DFT results

| Crystal | Symmetry | Theory | Result |
|---|---|---|---|
| orthorhombic La$_2$B$_3$C$_2$ | Cmmm | r2SCAN meta-GGA | La-site V$_{zz}$ 17.3 ×10²¹ V/m²; EFG asymmetry parameter η at the La site 0.81; unsigned quadrupole coupling constant (QCC) of La 86.3 MHz; highest-frequency La NQR line 17.2 MHz; C-site V$_{zz}$ -1.22 ×10²¹ V/m²; EFG asymmetry parameter η at the C site 0.60 |
| triclinic C$_{16}$H$_{11}$FO$_4$ | P$\bar{1}$ | r²SCAN+rVV10 shifted to the HSE06 gap | long-wavelength index of refraction 1.85; electronic contribution to the dielectric constant 3.41; optical constant n at 589 nm 1.95; optical birefringence (λ → ∞) 0.421; optical birefringence at 589 nm 0.573; Abbe number (ν$_d$) 7.4 |